First-principles data

Within r2SCAN meta-GGA, Y12ScC7 (#148) is found to have a d ln M/d ln V of -0.60 and a K of 74.0 GPa.
Within r2SCAN meta-GGA, MoFe4Al3 (#123) is found to have a d ln M/d ln V of 1.68 and a K of 133 GPa.
Within r2SCAN meta-GGA, Y4HfIn5 (#123) is found to have a d ln M/d ln V of 1.22 and a K of 66.5 GPa.
Sm3Mn4Sn4 (#71) was studied in r2SCAN meta-GGA (remark: 4f moments left out), where its d ln M/d ln V equals 0.42 and its K equals 71.7 GPa.